Task: estimate the r2SCAN+rVV10 result for C12H12B2N4 [P21/c].
Answer: 2p-projected electron count per C site in the occupied bands 2.8, band center ε_2p − E_VBM of occupied C states -4.91 eV, 1s-projected electron count per H site in the occupied bands 0.6, band center ε_1s − E_VBM of occupied H states -6.49 eV, 2p-projected electron count per B site in the occupied bands 1.8 and band center ε_2p − E_VBM of occupied B states -3.81 eV

Task: estimate the r²SCAN result for BaNi6As2 [P4/mmm].
Answer: 5p-projected electron count per Ba site in the occupied bands 6.0, barycentre of the filled part of the Ba 5p band referenced to the Fermi energy -13.90 eV, 3d-projected electron count per Ni site in the occupied bands 8.9, barycentre of the filled part of the Ni 3d band referenced to the Fermi energy -1.89 eV, 4s-projected electron count per As site in the occupied bands 1.7 and barycentre of the filled part of the As 4s band referenced to the Fermi energy -11.61 eV

Q: What does r²SCAN give for Fe6Zn2CN [C2/m]?
A: The 3d-projected electron count per Fe site in the occupied bands is 6.7, the barycentre of the filled part of the Fe 3d band referenced to the Fermi energy is -2.99 eV, the 3d-projected electron count per Zn site in the occupied bands is 10, the barycentre of the filled part of the Zn 3d band referenced to the Fermi energy is -7.44 eV, the 2p-projected electron count per C site in the occupied bands is 3.7 and the barycentre of the filled part of the C 2p band referenced to the Fermi energy is -5.43 eV.

Q: What does r2SCAN+rVV10 give for Fr2PCl7 [Fm-3m]?
A: The 3p-projected electron count per P site in the occupied bands is 2.6, the 3p-projected electron count per Cl site in the occupied bands is 5.4 and the band center ε_3p − E_VBM of occupied Cl states is -2.55 eV.

Q: What does r2SCAN+rVV10 give for Sr6Bi3P [P21/c]?
A: The 6s-projected electron count per Bi site in the occupied bands is 1.8, the band center ε_6s − E_VBM of occupied Bi states is -9.55 eV, the 6p-projected electron count per Bi site in the occupied bands is 4.9, the band center ε_6p − E_VBM of occupied Bi states is -0.93 eV, the 3p-projected electron count per P site in the occupied bands is 5.0 and the band center ε_3p − E_VBM of occupied P states is -1.38 eV.

Task: estimate the r²SCAN result for Sn2OBrF [Cmme].
Answer: 4p-projected electron count per Br site in the occupied bands 5.4, band center ε_4p − E_VBM of occupied Br states -2.23 eV, 2p-projected electron count per F site in the occupied bands 5.6 and band center ε_2p − E_VBM of occupied F states -5.07 eV

Task: estimate the r²SCAN result for RhPd2Al3 [P4/mmm].
Answer: 4d-projected electron count per Rh site in the occupied bands 8.5, barycentre of the filled part of the Rh 4d band referenced to the Fermi energy -3.49 eV, 4d-projected electron count per Pd site in the occupied bands 9.4, barycentre of the filled part of the Pd 4d band referenced to the Fermi energy -4.20 eV, 3p-projected electron count per Al site in the occupied bands 2.1 and barycentre of the filled part of the Al 3p band referenced to the Fermi energy -4.53 eV

Task: estimate the r2SCAN+rVV10 result for C20H24N4O8 [P-1].
Answer: 2p-projected electron count per C site in the occupied bands 2.5, band center ε_2p − E_VBM of occupied C states -5.67 eV, 1s-projected electron count per H site in the occupied bands 0.6, band center ε_1s − E_VBM of occupied H states -6.64 eV, 2p-projected electron count per O site in the occupied bands 4.7 and band center ε_2p − E_VBM of occupied O states -4.12 eV